First-principles data

r2SCAN+rVV10 run on MnRu5Sn6 (space group C2/m, monoclinic) finished: density of electronic states g(E) within roughly 0.4 eV on either side of the Fermi level = 0.619 states/eV per atom, near-EF spin polarization = -20.44 %, highest spin magnetic moment among all atomic sites = 3.743 μ_B
LDA run on PdCN2 (space group P6_3/mmc, hexagonal) (remark: doubtful: a missing or small moment may come from starting with too little spin, or none) finished: density of electronic states g(E) within roughly 0.4 eV on either side of the Fermi level = 0.333 states/eV per atom
rev-vdW-DF2 run on ZrV3S5Te3 (space group P3m1, trigonal), in the unit cell of ZrMo3S5Te3 finished: density of electronic states g(E) within roughly 0.4 eV on either side of the Fermi level = 0.681 states/eV per atom, near-EF spin polarization = -14.75 %, highest spin magnetic moment among all atomic sites = 0.692 μ_B
LDA run on TiVS3 (space group P2_1/m, monoclinic), Sb atom occupying a S lattice site (4-fold site), 1 out of 18 finished: density of electronic states g(E) within roughly 0.4 eV on either side of the Fermi level = 0.661 states/eV per atom
MGGAC run on GaAl5N5P (space group P3m1, trigonal) finished: density of electronic states g(E) within roughly 0.4 eV on either side of the Fermi level = 0.073 states/eV per atom
OFR2 run on InGaB2As3Sb (space group P1, triclinic) finished: density of electronic states g(E) within roughly 0.4 eV on either side of the Fermi level = 0.109 states/eV per atom
AM05 run on Ta6Pt7 (space group R-3m, rhombohedral) finished: density of electronic states g(E) within roughly 0.4 eV on either side of the Fermi level = 0.775 states/eV per atom
optPBE-vdW run on Ba4In2O (space group P2_1/m, monoclinic), N atom occupying an O lattice site, 1 out of 4 finished: density of electronic states g(E) within roughly 0.4 eV on either side of the Fermi level = 0.807 states/eV per atom
BEEF-vdW run on Mg3MnFe2Pt6 (space group Cmmm, orthorhombic) (remark: not the ground state) finished: density of electronic states g(E) within roughly 0.4 eV on either side of the Fermi level = 0.563 states/eV per atom, near-EF spin polarization = -46.10 %, highest spin magnetic moment among all atomic sites = 3.830 μ_B, enthalpy of mixing ΔH_mix from the P4/mmm end members MgFePt2 and MgMnPt2 = 8.453 meV per atom
r2SCAN+rVV10 run on TiRhAs (space group Pnma, orthorhombic), Mn atom occupying a Ti lattice site, 1 out of 8 finished: density of electronic states g(E) within roughly 0.4 eV on either side of the Fermi level = 0.489 states/eV per atom, near-EF spin polarization = 9.41 %, total magnetic moment per cell = 3.5 μ_B, highest spin magnetic moment among all atomic sites = 4.034 μ_B
r2SCAN+rVV10 run on ScS (space group P63/mmc), In substituting for Sc, 1 in 16 finished: density of electronic states g(E) within roughly 0.4 eV on either side of the Fermi level = 0.411 states/eV per atom
optB88-vdW run on HfTi3Cu2 (space group P4mm) finished: density of electronic states g(E) within roughly 0.4 eV on either side of the Fermi level = 0.818 states/eV per atom
N12 run on Hf3AuN (space group R-3m, rhombohedral), P atom occupying a N lattice site, 1 out of 7 finished: density of electronic states g(E) within roughly 0.4 eV on either side of the Fermi level = 0.545 states/eV per atom
r²SCAN run on NbCo4Ag (space group F-43m), neutral O interstitial, 24-atom cell finished: density of electronic states g(E) within roughly 0.4 eV on either side of the Fermi level = 0.845 states/eV per atom, near-EF spin polarization = -45.30 %, total magnetic moment per cell = 22.65 μ_B, highest spin magnetic moment among all atomic sites = 1.806 μ_B
HISS run on Mg3ZrAu2 (space group Pmc2_1, orthorhombic), neutral Zr-on-Mg antisite (next to 5 Au, 4 Mg and 4 Zr), 24 atoms/cell finished: density of electronic states g(E) within roughly 0.4 eV on either side of the Fermi level = 0.435 states/eV per atom
LAK run on CaYPt4Sn2 (space group P-6m2, hexagonal) finished: density of electronic states g(E) within roughly 0.4 eV on either side of the Fermi level = 0.449 states/eV per atom
GGA-PBEsol run on Fe6CoGe (space group P4/mmm, tetragonal), neutral Fe-on-Ge antisite, 32 atoms/cell finished: density of electronic states g(E) within roughly 0.4 eV on either side of the Fermi level = 0.811 states/eV per atom, near-EF spin polarization = -9.22 %, total magnetic moment per cell = 63.29 μ_B, highest spin magnetic moment among all atomic sites = 2.401 μ_B
GGA-PBEsol run on HfRuNiZn (space group Pmmm, orthorhombic), Ti atom occupying a Hf lattice site, 12.5% Ti substitution finished: density of electronic states g(E) within roughly 0.4 eV on either side of the Fermi level = 0.273 states/eV per atom
GGA-PBEsol run on TiMn2B (space group Cmcm, orthorhombic) finished: density of electronic states g(E) within roughly 0.4 eV on either side of the Fermi level = 0.861 states/eV per atom, near-EF spin polarization = 2.20 %, highest spin magnetic moment among all atomic sites = 0.223 μ_B
r²SCAN run on MgNiSi (space group I4/mmm, tetragonal) finished: density of electronic states g(E) within roughly 0.4 eV on either side of the Fermi level = 0.493 states/eV per atom
r²SCAN run on Ag5CuSn2 (space group Fmm2, orthorhombic), neutral Ag monovacancy (site 2 of 5), 32 atoms/cell finished: density of electronic states g(E) within roughly 0.4 eV on either side of the Fermi level = 0.280 states/eV per atom
optB88-vdW run on Pt4In (space group C2/c, monoclinic), Zn atom occupying an In lattice site, 1 out of 6 finished: density of electronic states g(E) within roughly 0.4 eV on either side of the Fermi level = 0.640 states/eV per atom
GGA-PBEsol run on MnFe2Al3 (space group Cmmm), on the lattice of MnFe2Ga3 finished: density of electronic states g(E) within roughly 0.4 eV on either side of the Fermi level = 0.660 states/eV per atom, Γ-point frequency of the computational cell's topmost phonon branch = 389.2 cm-1, highest spin magnetic moment among all atomic sites = 2.387 μ_B
r²SCAN run on Ti2C (space group P-3m1, trigonal) finished: density of electronic states g(E) within roughly 0.4 eV on either side of the Fermi level = 0.773 states/eV per atom